We ran r2SCAN meta-GGA on Hf3TiZn12 (P4/mmm) and found that its field gradient Vzz (Ti) is -1.22 ×10²¹ V/m², its field gradient's asymmetry (Ti) is 0.00, its quadrupole coupling size (Ti) is 7.31 MHz and its highest NQR line (Ti) is 1.57 MHz. We ran r2SCAN meta-GGA on La2Sc3Pt4 (P2_1/c, #14) and found that its field gradient Vzz (La) is 9.24 ×10²¹ V/m², its field gradient's asymmetry (La) is 0.17, its quadrupole coupling size (La) is 46.0 MHz and its highest NQR line (La) is 9.83 MHz. We ran r2SCAN meta-GGA on Nb6FeGa2 (P-62m, #189) and found that its field gradient Vzz (Fe) is 5.95 ×10²¹ V/m², its field gradient's asymmetry (Fe) is 0.00, its field gradient Vzz (Ga) is 5.94 ×10²¹ V/m², its field gradient's asymmetry (Ga) is 0.00, its quadrupole coupling size (Ga) is 24.5 MHz and its highest NQR line (Ga) is 12.3 MHz. When Y8CAs3Se3 (R-3m) is calculated with r2SCAN+rVV10, the field gradient Vzz (Se) is -2.00 ×10²¹ V/m² and the field gradient's asymmetry (Se) is 0.02.